Simulation summary

The Va_{H} (q = 0) defect (site 1 of 2) in AgH2SO5 [P-1, #2] (supercell size: 36 atoms) was studied in LDA, where its cell spin magnetic moment equals 0.999 μB and its maximum site-projected spin moment equals 0.389 μB.
Te substituting for Br in RbBrCl2 [P63/mmc] (1 in 8) was studied in LDA, where its cell spin magnetic moment equals 1 μB and its maximum site-projected spin moment equals 0.357 μB.
Within r2SCAN+D3(BJ), the As_{Se} defect (site 1 of 3) in ZrSn4S7Se3 [P3m1, #156] (sublattice concentration 1/9) (remark: doubtful: the moment doesn't fit the electron count, so bands are partly filled on this k-mesh) is found to have a cell spin magnetic moment of 0.750 μB and a maximum site-projected spin moment of 0.218 μB.
Within r2SCAN, a neutral N vacancy (next to 3 Al and 1 Sc) in Sc2GaAl5N8 [Cm] (32-atom cell) (remark: doubtful) is found to have a cell spin magnetic moment of 0.125 μB and a maximum site-projected spin moment of 0.017 μB.
Within PBEsol+D3(BJ), Bi substituting for S in orthorhombic SiS2 [Ibam] (1 in 32) is found to have a cell spin magnetic moment of 1 μB and a maximum site-projected spin moment of 0.375 μB.
The Va_{Ni} (q = 0) defect (next to 10 Ni and 2 Zn) in Ni7Zn [Fm-3m, #225] (supercell size: 32 atoms) was studied in HSE06 (remark: doubtful: the cells may be in different spin or electronic states, so their differences needn't come from the stated change), where its cell spin magnetic moment equals 19.2 μB and its maximum site-projected spin moment equals 1.014 μB.
Within r2SCAN, the Cu_{In} defect in wolframite-type indium vanadate [P2/c, #13] (sublattice concentration 1/4) is found to have a cell spin magnetic moment of 2 μB and a maximum site-projected spin moment of 0.943 μB.
A neutral P vacancy (site 3 of 4) in Ga3Al5P4As4 [R3m] (48-atom cell) was studied in r2SCAN (remark: doubtful: the moment doesn't fit the electron count, so bands are partly filled on this k-mesh), where its cell spin magnetic moment equals 0.875 μB and its maximum site-projected spin moment equals 0.097 μB.
Within r2SCAN+D3(BJ)-ATM, the Sb_{Ir} defect in Ca4IrO6 [R-3c, #167] (sublattice concentration 1/4) is found to have a cell spin magnetic moment of 2 μB and a maximum site-projected spin moment of 0.516 μB.
Within r2SCAN+SOC, the Fe_{Si} defect (site 1 of 2) in keatite (silica) (sublattice concentration 1/12) is found to have a cell spin magnetic moment of 3.999 μB, a maximum site-projected spin moment of 3.283 μB and a largest absolute orbital contribution to an atom's magnetic moment of 0.007 μB.
Within r2SCAN+rVV10, the Ge_{As} defect in K2Ca2PAs [P4mm, #99] (sublattice concentration 1/4) is found to have a cell spin magnetic moment of 1 μB and a maximum site-projected spin moment of 0.429 μB.
Within LDA, the Cu_{Zn} defect in Ca2ZnN2 [I4/mmm, #139] (sublattice concentration 1/5) (remark: doubtful) is found to have a cell spin magnetic moment of 0.000 μB and a maximum site-projected spin moment of 0.000 μB.